When Ba2Zn3Se5 (I-4m2, no. 119) is calculated with DFT-r2SCAN, the magnetic moment per formula unit is 0.00 μB.
When LaMnGe (P4/nmm, no. 129) is calculated with DFT-PBE, the magnetic moment is 0.00 μB per formula unit.
We ran DFT-r2SCAN on Rb2InGaF6 (Fm-3m, no. 225) and found that its net magnetic moment is 0.00 μB/formula unit.
We ran r2SCAN+rVV10 on Nb3C2 (P-3m1, no. 164) and found that its net magnetic moment is 0.00 μB per formula unit.
We ran DFT-r2SCAN on Fe2AgGe (P-3, no. 147) (remark: the magnetic order is undecided) and found that its net magnetic moment is 4.91 μB per formula unit.
When Pt2ZnGa (P4/mmm, no. 123) is calculated with r2SCAN+rVV10, the total spin moment per formula unit is 0.00 μB.
We ran DFT-r2SCAN on YTe2 (P4/nmm, no. 129) and found that its magnetic moment is 0.00 μB per formula unit.
We ran DFT-r2SCAN on YbMn2Sn2 (I4/mmm, no. 139) (remark: not the ground state; 4f moments left out) and found that its net magnetic moment is 8.00 μB/formula unit.
We ran r2SCAN+rVV10 on LaGeNbSe5 (Pnma) and found that its total magnetic moment is 0.00 μB/formula unit.
We ran DFT (LDA) on manganese ditelluride (P-3m1, no. 164) and found that its magnetic moment per formula unit is 2.15 μB.
We ran DFT-PBE on Co21B6Sn2 (Fm-3m, no. 225) and found that its total magnetic moment is 19.75 μB/formula unit.
When Ti5Ge3 (P6_3/mcm, no. 193) is calculated with PBE0, the net moment is 0.00 μB/formula unit.
When Ca2La7Ni3N9 (C2/m, no. 12) is calculated with DFT-r2SCAN, the net magnetic moment is 2.20 μB per formula unit.
We ran DFT-HSE06 on MgSc2O4 (Fd-3m) and found that its magnetic moment is 0.00 μB per formula unit.
When Mn2ScO5 (Cmcm) is calculated with DFT-r2SCAN, the net moment is 0.00 μB/formula unit.
We ran r2SCAN+rVV10 on cerium diantimonide (Cmce, no. 64) (remark: the magnetic order is undecided) and found that its magnetic moment per formula unit is 0.86 μB.
When Ge2MoO6 (C2/c) is calculated with r2SCAN+U, the total spin moment is 2.00 μB per formula unit.
When Sc2NbVMg4Sb4 (C222, no. 21) is calculated with DFT-PBEsol (remark: another spin order may be lower), the total magnetic moment is 3.30 μB/formula unit.
We ran DFT-r2SCAN on Nb2MoAu2 (I4/mmm) and found that its magnetic moment is 0.00 μB per formula unit.
When ThCr2Si2-type PuCo2Si2 is calculated with DFT-r2SCAN, the M_tot is 0.00 μB per formula unit.
We ran DFT-r2SCAN on CaLa3GaSi3 (Pmm2) and found that its total magnetic moment is 0.00 μB/formula unit.
We ran DFT-PBEsol on uranium borocarbide (Cmcm, no. 63) and found that its net magnetic moment is 0.00 μB/formula unit.
We ran DFT-r2SCAN on Ni4PtCu (Cmmm) and found that its total spin moment is 3.16 μB/formula unit.
We ran HSE12s on ScNi2TaO6 (R3) and found that its net moment is 0.00 μB/formula unit.
When Ca16AuSi7O32 (Cm, no. 8) is calculated with HSEsol (remark: the magnetic order is undecided), the magnetic moment is 3.00 μB per formula unit.
When Hg8Cd7TcTe8S8 (P1, no. 1) is calculated with DFT-r2SCAN (remark: the magnetic order is undecided), the magnetic moment per formula unit is 0.00 μB.
We ran DFT-r2SCAN on Hf3FeRh2GaAl2 (Imm2, no. 44) and found that its magnetic moment is 1.99 μB per formula unit.
We ran DFT-HSE06 on kesterite-type copper magnesium tin selenide and found that its net magnetisation per formula unit is 0.00 μB.
We ran r2SCAN+rVV10 on KNbV2O8 (Cmcm, no. 63) and found that its total magnetic moment per formula unit is 0.00 μB.
We ran PBEsol+SOC on Li2VI3F (Immm, no. 71) (remark: another spin order may be lower) and found that its net magnetic moment is 3.00 μB/formula unit.
When TmBiTe3 (R-3m, no. 166) is calculated with r2SCAN+U+rVV10 (remark: 4f moments left out), the total magnetic moment is 0.00 μB per formula unit.
We ran DFT-PBEsol on CrNiF6 (R-3, no. 148) and found that its total magnetic moment per formula unit is 0.00 μB.